Within r2SCAN meta-GGA, Cd2Si2P3As in C2, #5 is found to have a conventional cell volume (16 atoms) of 350.0 Å³.
Within r2SCAN meta-GGA, Ti5O2 in C2/c is found to have a conventional cell volume of 362.3 Å³, a number of formula units Z of 4 and a volume per atom of 12.94 Å³.
Within rigid-ion Morse (force field), MnAl2GeO6 in R3, #146 is found to have a volume of the conventional unit cell (hexagonal axes, Z = 3) of 280.8 Å³ and a volume per atom of 9.360 Å³.
YUO4 in I4_1/amd, #141 was studied in r2SCAN meta-GGA, where its unit cell volume equals 303.4 Å³ and its number of formula units Z equals 4.
Mn5Fe in P4/mmm, #123 was studied in r2SCAN meta-GGA, where its cell volume (Z = 1) equals 83.28 Å³ and its volume per atom equals 13.88 Å³.
InGaPSb in P3m1, #156 was studied in PET-OMAD-S (machine-learned potential), where its unit cell volume equals 107.4 Å³, its number of formula units Z equals 1 and its volume per atom equals 26.86 Å³.
RuO4 in I-42m was studied in PET-MAD-S 1.6+D3(BJ) (machine-learned potential), where its unit cell volume equals 154.2 Å³ and its number of atoms in the cell equals 10.
Th2N2Se in P-3m1 was studied in r²SCAN+rVV10, where its volume of the conventional unit cell equals 100.7 Å³, its number of formula units Z equals 1 and its volume per atom equals 20.14 Å³.
Y4MgIr in F-43m, #216 was studied in r2SCAN meta-GGA, where its unit cell volume equals 2624 Å³ and its number of formula units Z equals 16.
Within DFT (PBEsol), SrCa2Ni3Si6 in C2/m, #12 is found to have a unit cell volume of 421.0 Å³ and a number of atoms in the cell of 24.
Within r²SCAN+D3(BJ)-ATM+SOC, La2AuCu in Pm, #6 is found to have a cell volume (4 atoms) of 104.3 Å³.
Within r²SCAN+rVV10, KBeBO3 in C2/m is found to have a unit cell volume of 282.5 Å³ and a number of formula units Z of 4.
Within r²SCAN+rVV10, Rb2Au3As2 in P-3m1, #164 is found to have a volume of the conventional unit cell (Z = 2) of 453.0 Å³.
Cu2Ni3S4 in R-3m was studied in r²SCAN+rVV10, where its cell volume V (hexagonal axes, Z = 6) equals 846.2 Å³.
RaMgS2 in Pmmn, #59 was studied in r²SCAN+rVV10, where its unit cell volume (8 atoms) equals 211.3 Å³.
2H-WSe2 in P63/mmc was studied in DFT-LDA, where its unit cell volume equals 117.6 Å³ and its number of formula units Z equals 2.
Within DFT (PBEsol), PtNiAl2 in P4/mmm is found to have a unit cell volume (Z = 1) of 52.13 Å³ and a volume per atom of 13.03 Å³.
Within r2SCAN meta-GGA, PbMg(TeO3)2 in P-3m1, #164 is found to have a conventional cell volume (Z = 1) of 191.3 Å³.
Within r2SCAN meta-GGA, MgZn5 in P6/mmm, #191 is found to have a unit cell volume of 95.28 Å³ and a number of formula units Z of 1.
Within RPBE, Ca3CTe in Pm-3m, #221 is found to have a volume of the unit cell of 131.4 Å³ and a number of atoms in the cell of 5.
Within DFT (PBE), Al5P3As2 in R3m, #160 is found to have a conventional cell volume (hexagonal axes) of 656.8 Å³ and a number of formula units Z of 3.
Pb7SSe3Te3 in Cm was studied in r2SCAN meta-GGA, where its cell volume (Z = 2) equals 882.2 Å³.
LiYVO4 in P4/nmm, #129 was studied in r²SCAN+U, where its volume of the unit cell (14 atoms) equals 161.0 Å³.
Sr2ZrRuO6 in Pmm2, #25 was studied in MACE-MPA-0 (machine-learned potential), where its unit cell volume (Z = 1) equals 137.8 Å³.
VN in F-43m, #216 was studied in GFN1-xTB (tight binding), where its cell volume V equals 76.13 Å³ and its number of formula units Z equals 4.
rutile SnO2 in P4_2/mnm, #136 was studied in SCAN+rVV10, where its cell volume (6 atoms) equals 72.15 Å³.
Within rMS-RPBEl, chalcopyrite ZnSnP2 in I-42d, #122 is found to have a unit cell volume of 368.5 Å³, a number of atoms in the cell of 16 and a volume per atom of 23.03 Å³.
Within DFT (PBEsol), Zn3Al2N4 in C2/c, #15 is found to have a volume of the conventional unit cell of 498.9 Å³ and a number of formula units Z of 4.
Within DFT (PBEsol), Mg3HfTi2Ni6 in Cmmm, #65 is found to have a volume of the unit cell of 339.8 Å³ and a number of formula units Z of 2.
Y5Ni15B4 in P4/mmm, #123 was studied in DFT (PBE), where its volume of the conventional unit cell (Z = 1) equals 311.0 Å³ and its volume per atom equals 12.96 Å³.
Ta3C2 in R-3c, #167 was studied in r2SCAN meta-GGA, where its volume of the conventional unit cell (hexagonal axes, 30 atoms) equals 385.0 Å³.
CdMnSe2 in Pmm2, #25 was studied in PBE0 (remark: not the ground state), where its unit-cell volume (12 atoms) equals 330.5 Å³.